Simulation summary

Q: What does PBEsol give for AuInSn (#131)?
A: The cell volume V is 144.1 Å³ and the number of formula units Z is 2.